DFT results

crystal; symmetry; theory; result
Sb (elemental antimony); P6₃/mmc, hexagonal; PBE+D3; "unit cell volume 60.30 Å³; number of atoms in the cell 2; volume per atom 30.15 Å³"
Ba₂PdPaS₅; Cmc2₁, orthorhombic; r2SCAN+rVV10; "unit cell volume (Z = 4) 916.2 Å³; volume per atom 25.45 Å³"
HfIrSi; P2₁3, cubic; PBE; "unit cell volume 217.2 Å³; number of atoms in the cell 12"
perovskite KZnF3; Pm-3m; r2SCANh; "unit cell volume 65.80 Å³; number of atoms in the cell 5; volume per atom 13.16 Å³"
YBiXe₂F₆; Fm-3m, cubic; r²SCAN; "unit cell volume 768.4 Å³; number of atoms in the cell 40; volume per atom 19.21 Å³"
YbFe2O4; R-3m; revPBE; unit cell volume (hexagonal axes, 21 atoms) 268.4 Å³
AlCu; Pm-3m, cubic; optB86b-vdW; "unit cell volume 26.36 Å³; number of atoms in the cell 2"
LaIrZn; P-6m2, hexagonal; PBEsol; unit cell volume (3 atoms) 63.62 Å³
Lu₃TaO₇; C222₁, orthorhombic; PBEsol; unit cell volume (Z = 4) 557.8 Å³
Ta₅Hg; P4/mmm, tetragonal; MS-PBEl; unit cell volume (6 atoms) 109.7 Å³
zinc-blende CdTe; F-43m; PET-MAD-S 1.6 (machine-learned potential); "unit cell volume 281.6 Å³; number of formula units Z 4; volume per atom 35.20 Å³"
BaZrO₃ (barium zirconium oxide); R-3c, rhombohedral; r2SCAN+D3(BJ); unit cell volume (hexagonal axes, 30 atoms) 442.4 Å³
ZrTiSe₄; P2/m, monoclinic; r2SCAN+rVV10; "unit cell volume 143.1 Å³; number of formula units Z 1"
rhombohedral CrCl3; R-3; r2SCAN+rVV10; "unit cell volume (hexagonal axes, Z = 6) 530.2 Å³; volume per atom 22.09 Å³"
GaAl₂NAs₂; Imm2, orthorhombic; PET-OMAD-S (machine-learned potential); "unit cell volume 217.2 Å³; number of atoms in the cell 12; volume per atom 18.10 Å³"
K5ClI4; Immm; HSE06; "unit cell volume 856.5 Å³; number of atoms in the cell 20; volume per atom 42.82 Å³"
Mo₂SSe₃; P3m1, trigonal; SevenNet-0+D3(BJ) (machine-learned potential); "unit cell volume 116.3 Å³; number of formula units Z 1"
Li2Ba4MgIrO6F6; I4/mmm; r2SCAN+rVV10; "unit cell volume 514.4 Å³; number of formula units Z 2"
SrSmFeO4; I4mm; r2SCAN+U; unit cell volume (14 atoms) 183.0 Å³
Cd₇STe₆; R-3m, rhombohedral; PET-OMAD-S (machine-learned potential); "unit cell volume (hexagonal axes) 1086 Å³; number of atoms in the cell 42"
Sn2Ge2SeSTe2; Pm; rev-vdW-DF2; "unit cell volume 221.3 Å³; number of formula units Z 1"
CuGaSn; F-43m; vdW-DF3-opt1; "unit cell volume 227.8 Å³; number of atoms in the cell 12; volume per atom 18.98 Å³"
MnBGe; P2₁/m, monoclinic; HSE06; "unit cell volume 63.10 Å³; number of formula units Z 2; volume per atom 10.52 Å³"
RbAuBr₃Cl; C2, monoclinic; r2SCAN+rVV10; "unit cell volume (Z = 4) 748.3 Å³; volume per atom 31.18 Å³"
Cs₈Hf₄AsF₂₁; P321, trigonal; r²SCAN; "unit cell volume 742.6 Å³; number of atoms in the cell 34"
Nb₂N (niobium subnitride); P4₂/mnm, tetragonal; PBEsol; "unit cell volume (6 atoms) 80.47 Å³; volume per atom 13.41 Å³"
CaAl2O4; P21; HSEsol; "unit cell volume 350.8 Å³; number of atoms in the cell 28"
Zr₃C₂; R3m, rhombohedral; PBE; unit cell volume (hexagonal axes, Z = 3) 236.8 Å³
Mg₃ScAl₅Si₃N₁₂; P1, triclinic; r²SCAN; unit cell volume (24 atoms) 258.7 Å³
GaAlIn2NAs3; Pmm2; r²SCAN; "unit cell volume 175.9 Å³; number of atoms in the cell 8"
Cs₃YF₆; I4/mmm, tetragonal; r²SCAN; "unit cell volume 505.8 Å³; number of atoms in the cell 20"
NaAuSn; Pnma, orthorhombic; r²SCAN; unit cell volume (Z = 4) 280.0 Å³